Simulation summary

Crystal  Symmetry  Theory  Result
orthorhombic Sc4BSe3  Cmmm  r2SCAN+rVV10  cell volume V 303.4 Å³; number of formula units Z 2
LaInN2  Pna21  HSEsol  cell volume V 285.9 Å³; number of formula units Z 4
hexagonal GaPdAl  P-6m2  WC  cell volume V 45.93 Å³; number of atoms in the cell 3
monoclinic Ag3Ta5  C2/m  GGA-PBEsol  cell volume V (Z = 2) 277.2 Å³